Computed values

formula	space group	theory	remark	result
LiRhF6	R-3, rhombohedral	PBEsol	doubtful: two programs disagree under PBEsol	cell volume V (hexagonal axes, 24 atoms) 301.5 Å³
Sc2Al	P63/mmc, hexagonal	r2SCAN	-	cell volume V (6 atoms) 127.7 Å³
Ga3AlAs2Sb2	Pmm2, orthorhombic	PET-OMAD-S (machine-learned potential)	-	cell volume V 205.1 Å³; number of formula units Z 1
SrCd2TeO6	R-3, rhombohedral	optPBE-vdW	-	cell volume V (hexagonal axes, 30 atoms) 435.9 Å³
Si2SnGe	P31m, trigonal	PET-MAD-S 1.6 (machine-learned potential)	-	cell volume V 290.4 Å³; number of formula units Z 3
La2Cu3Si	P6/mmm, hexagonal	r2SCAN	-	cell volume V (12 atoms) 255.0 Å³
Ga3P2N	Cc, monoclinic	PBEsol	-	cell volume V 400.5 Å³; number of atoms in the cell 24
Pb3Be2S5	C2/m, monoclinic	PBEsol	-	cell volume V 427.9 Å³; number of atoms in the cell 20
TaNbO5	I4mm, tetragonal	PBEsol+U	-	cell volume V (14 atoms) 263.4 Å³
Sn3SeTe2	P-3m1, trigonal	PET-OMAD-S (machine-learned potential)	-	cell volume V (Z = 1) 176.0 Å³
VMoF6	Fm-3m, cubic	r²SCAN+U	-	cell volume V 508.2 Å³; number of formula units Z 4; volume per atom 15.88 Å³
NbAu	P4/mmm, tetragonal	r2SCAN	-	cell volume V 34.74 Å³; number of formula units Z 1
RuCuZn2	Cmcm	r2SCAN	-	cell volume V (Z = 4) 205.9 Å³; volume per atom 12.87 Å³
FeGe2	I4/mcm, tetragonal	PBEsol	-	cell volume V 164.9 Å³; number of formula units Z 4; volume per atom 13.74 Å³
N	P63/mmc, hexagonal	rVV10	doubtful: two programs disagree under rVV10	cell volume V (4 atoms) 79.67 Å³
NaCu2LaSb2	P-3m1, trigonal	PET-OMAD-S (machine-learned potential)	-	cell volume V (Z = 1) 138.7 Å³